Calculated properties

Q: What does r2SCAN give for SrRhGe2 (space group Cmcm)?
A: The position of the reflectivity dip is 400 nm and the dip reflectivity R_dip is 33 %.

Task: estimate the r²SCAN+rVV10 result for NbNiSe5 (space group Cmcm).
Answer: position of the reflectivity dip 430 nm and dip reflectivity R_dip 36 %

Task: estimate the r2SCAN result for La2ScAu3Al4 (space group P-4m2).
Answer: position of the reflectivity dip 550 nm and dip reflectivity R_dip 49 %

Q: What does r2SCAN give for Sc8CAs3Se4 (space group R-3m)?
A: The position of the reflectivity dip is 410 nm and the dip reflectivity R_dip is 31 %.

Q: What does r2SCAN give for La4RuIr (space group Cmmm)?
A: The position of the reflectivity dip is 430 nm and the dip reflectivity R_dip is 46 %.

Q: What does r2SCAN give for CaLa3Ru (space group Pmmm)?
A: The position of the reflectivity dip is 400 nm and the dip reflectivity R_dip is 49 %.

Q: What does r2SCAN give for SrPdTl2 (space group Cmcm)?
A: The position of the reflectivity dip is 460 nm and the dip reflectivity R_dip is 52 %.

Task: estimate the r2SCAN result for NbAu4Zn (space group P4/mmm).
Answer: position of the reflectivity dip 470 nm and dip reflectivity R_dip 52 %

Task: estimate the r2SCAN result for Sc3Pt2AuIn3 (space group P-62m).
Answer: position of the reflectivity dip 450 nm and dip reflectivity R_dip 46 %

Task: estimate the r2SCAN result for SrRhIrP2 (space group I-4m2).
Answer: position of the reflectivity dip 520 nm and dip reflectivity R_dip 34 %

Task: estimate the r2SCAN result for Li8CdTl3 (space group Cm).
Answer: position of the reflectivity dip 480 nm and dip reflectivity R_dip 43 %

Task: estimate the r²SCAN+rVV10 result for Y3Se4 (space group C2/m).
Answer: position of the reflectivity dip 650 nm and dip reflectivity R_dip 11 %

Q: What does r²SCAN+rVV10 give for La6PSe2S3 (space group C2/m)?
A: The position of the reflectivity dip is 570 nm and the dip reflectivity R_dip is 10 %.

Q: What does r2SCAN give for YRhSi (space group P4/nmm)?
A: The position of the reflectivity dip is 480 nm and the dip reflectivity R_dip is 42 %.

Q: What does r2SCAN give for Ba2ScTiS6 (space group R-3m)?
A: The position of the reflectivity dip is 480 nm and the dip reflectivity R_dip is 22 %.

Task: estimate the r2SCAN result for TaNbWMn (space group F-43m).
Answer: position of the reflectivity dip 670 nm and dip reflectivity R_dip 53 %